DFT (r2SCAN) gives monoclinic Sr2AuZnN (P2_1/m) a bulk elastic modulus of 50 GPa.